{"formula": "Mo3WSe8", "sg": "Imm2", "xc": "GFN1-xTB (tight binding)", "volume of the unit cell [Å³]": 473.6, "number of formula units Z": 2}